Simulation summary

Calculations on Rh2CuGe (Fm-3m) with SCAN yield a conventional cell volume (16 atoms) of 206.2 Å³.
Calculations on Tl2PdBr4 (P4/mmm, No. 123) with r2SCAN+rVV10 yield a conventional cell volume (7 atoms) of 233.0 Å³.
Calculations on Np2BrCl5 (Pm, No. 6) with r2SCAN+rVV10 yield a conventional cell volume of 207.4 Å³, a number of formula units Z of 1 and a volume per atom of 25.93 Å³.
With PET-OMat-S (machine-learned potential), we obtain for RhCoNiAl3 (Immm, No. 71) a conventional cell volume (Z = 4) of 299.5 Å³ and a volume per atom of 12.48 Å³.
Calculations on spinel mercury thiochromite with r2SCAN+D4 yield a conventional cell volume of 1078 Å³ and a number of formula units Z of 8.
Calculations on TaVCSi (R3m, No. 160) with DFT (LDA) yield a conventional cell volume (hexagonal axes, 12 atoms) of 148.9 Å³.
Calculations on Na4PdAu3Pb4 (C222, No. 21) with PET-OMat-S (machine-learned potential) yield a conventional cell volume (Z = 2) of 594.7 Å³.
With DFT-PBEsol, we obtain for Mg2Zn6SeSTe6 (Cm) a conventional cell volume of 867.6 Å³ and a number of formula units Z of 2.